Computed values

| Compound | Symmetry | Theory | Remark | Magnetic moment [μB per formula unit] |
|---|---|---|---|---|
| 2H-BaCoO3 | P63/mmc, no. 194 | r2SCAN+U | the magnetic order is undecided | 1.0 |
| Mn2RuPt | Fm-3m | DFT (PBE) | - | 0.00 |
| cubic NbCoRuSn | F-43m, no. 216 | DFT (r2SCAN) | - | 2.0 |
| Na2AgF4 | P21/c | DFT (r2SCAN) | the magnetic order is undecided | 1.00 |
| TlTaI2Cl6 | P-1 | r2SCAN+rVV10 | - | 0.00 |
| orthorhombic TlAuSe | Cmcm, no. 63 | DFT (PBEsol) | - | 0.00 |
| MnCo2Ge | Fm-3m | DFT (r2SCAN) | - | 5.02 |
| MnPtSb | F-43m | DFT (PBEsol) | - | 4.07 |
| Pb2AcBr2F5 | P63/mmc | r2SCAN+rVV10 | - | 0.00 |
| C16H24Cl4CuN2 | C2 | r2SCAN+rVV10 | - | 1.00 |
| YCuMgSe2S | Cmcm | hybrid DFT (HSE06) | - | 0.00 |
| tetragonal Ti2Mn2VFeAl2 | P-4m2, no. 115 | MS2 | another spin order may be lower | 6.90 |
| orthorhombic Os2Ga5Si | Pnnm, no. 58 | DFT (r2SCAN) | - | 0.00 |
| cubic Ra2YAuO6 | Fm-3m, no. 225 | DFT (r2SCAN) | - | 0.00 |
| orthorhombic BiCoMnO5 | Pbam, no. 55 | r2SCAN+U | - | 0.00 |
| hexagonal Ba2Sr3Al6 | P-6m2, no. 187 | DFT (r2SCAN) | - | 0.18 |